Calculated properties

- interface between CuSe₂ and SiGe (110): r2SCAN meta-GGA specific interface energy γ_i 0.20 J m⁻²